Calculated properties

Formula	Space group	measured	Method	Result
NaPF6 (sodium hexafluorophosphate)	Fm-3m	density = 2.369 g/cm³ (298 K)	DFT (r2SCAN)	E_above_hull 8 meV/atom; E_coh 4.17 eV per atom; calculated density 2.39 g/cm3
PtSe2F	P-1	-	r²SCAN+SOC	spin splitting of the valence band 0.00 meV; spin-splitting parameter α of the valence band 0.00 eV Å; spin-orbit-induced spin splitting in the conduction band 0.00 meV; conduction-band spin-splitting constant α 0.00 eV Å
Cu1 F4 Li1	P21/c	-	DFT (r2SCAN)	√⟨u_a²⟩ of Li at 298 K 0.193 Å; √⟨u_b²⟩ of Li at 298 K 0.199 Å; rms displacement of Li along c at 298 K 0.184 Å; √⟨u_a²⟩ of Cu at 298 K 0.096 Å; √⟨u_b²⟩ of Cu at 298 K 0.099 Å; rms displacement of Cu along c at 298 K 0.091 Å
S8 V9	P1	-	v2-sregTM	density of states within about 0.4 eV of the Fermi energy 0.603 states/eV per atom